Simulation summary

compound  space group  system  theory  remark  result
Mg4In  I4/m  -  r2SCAN  -  hyperbolic bandwidth 0.00 eV; avg. Im ε_inter for λ from 800 to 2500 nm 68
I4/mmm Ba2ZrS4(001) covered by P63/mmc Dy(10-10)  -  -  r²SCAN+rVV10  this method failed a lab check: work of separation  interface separation energy 1.32 J/m^2
Y3CuSiSe7  P63  -  r2SCAN  -  wavenumber of the highest-lying longitudinal polar phonon 450 1/cm
SmVO4  I41/a  electrons  HSE06  -  thermopower at 600 K for a doping level of 1e+18 cm⁻³ -809 μV K⁻¹; thermopower at 600 K for a doping level of 1e+19 cm⁻³ -611 μV K⁻¹; thermopower at 600 K for a doping level of 1e+20 cm⁻³ -413 μV K⁻¹; thermopower at 600 K for a doping level of 1e+21 cm⁻³ -222 μV K⁻¹
Ni2RhZn  I4/mmm  -  r²SCAN+SOC  -  nickel orbital moment m_orb for S ∥ c 0.039 μ_B; Ni orbital moment for magnetization along the a axis 0.028 μ_B
CrCo2PdN  P4/mmm  -  LDA  -  net magnetic moment μ 0.51 μB/atom
TaPdAg  P4/nmm  (0 0 1) face  r2SCAN  -  electron work function 3.46 eV
non-crystalline Sn0.53Zn0.24Ga0.23Ox  -  -  r²SCAN with HSE06's shift  a learned potential made the glass  refractive index at 633 nm 2.030
Rb3Pu2HfTe6  C2/m  -  r²SCAN+rVV10  -  volume per atom 36.8 Å^3/atom
MnFe3Si4  R3  gap: HSE06, wavelength: 248, period: 100, width: 30, height: 125  Meep, on r²SCAN  -  wire-grid extinction ratio (ER) at λ = 248 nm 40.1 dB; transmission of the wire grid at 248 nm 43 %
VAu5Ag2  I4/mmm  -  SevenNet-0 (machine-learned potential)  -  elastic tensor component C44 16.43 GPa; Poisson's ratio (Voigt–Reuss–Hill average) 0.448; polycrystalline longitudinal sound velocity 3.031 km s⁻¹; transverse acoustic velocity vT in polycrystalline form 0.928 km s⁻¹; Debye temperature ΘD from the average sound velocity 121.0 K
Ca2CeWO6  R-3  -  HSE06  -  calculated smallest direct gap 1.67 eV
La2RhPd3In2  P3m1  -  r2SCAN  -  lightness in the CIE L*a*b* color space 73; a* (CIELAB colour) 5; b* coordinate in CIELAB colour space -1; CIELAB chroma C* 5
C9H11NOS  P-1  -  r²SCAN+rVV10 shifted to the HSE06 gap  -  static refractive index n(0) 1.80; high-frequency dielectric constant 3.25; refractive index at 589 nm 1.85; double refraction at long wavelengths 0.385; birefringence at 589 nm 0.450; Abbe value 21
LaY(AsO4)2  I-4  at 600 K  r2SCAN  -  median free path ℓ of the phonons that carry heat 12 nm; median phonon group velocity (heat-carrying modes) 3.1 km s⁻¹; median phonon lifetime (heat-carrying modes) 3.2 ps
Tl2PbThS4  P2/m  -  r²SCAN+SOC  -  valence-band spin splitting 0.00 meV; valence-band spin-splitting constant 0.00 eV Å; conduction band spin-splitting energy 0.00 meV; spin-splitting coefficient αCB 0.00 eV Å